At the r2SCAN meta-GGA level, F6MgNaSc (space group #163) shows a V/N of 13 Å3/atom.
At the revTPSS level, InNi2Y (space group #51) shows a shear modulus of 53 GPa and an elastic modulus (E) of 135 GPa.
According to r2SCAN meta-GGA, AgAuSe2 (space group #14) has a calculated band gap Eg of 0.0 eV.
According to r²SCAN+rVV10, Rb2O(111) with a PtIn2(111) overlayer has a shortest nearest-neighbor distance across the interface of 2.33 Å and an interfacial dipole of 4.24 eV.
At the r2SCAN meta-GGA level, the 237Np Mössbauer spectrum of CsInNpF6 (space group P312) shows a Np Mössbauer shift δ (w.r.t. NpAl2) of -7 mm/s.
At the HSE06 hybrid DFT level, MgO8Zn7 (space group #156) shows a calculated band gap Eg of 2.8 eV.
At the r²SCAN+rVV10 level, As2CdCs2Mg (space group #115) shows an in-plane (ab) hole effective mass of 0.42 m0 and an effective hole mass along the crystallographic c axis of 4.5 m0.
At the r2SCAN meta-GGA level, O8PbSe2U (space group #26) shows an energy above the convex hull of 0.0 meV/atom, an atomisation energy per atom of 4.78 eV atom⁻¹, a calculated density of 5.98 g/cc and a formation energy with SOC of -1.755 eV atom⁻¹.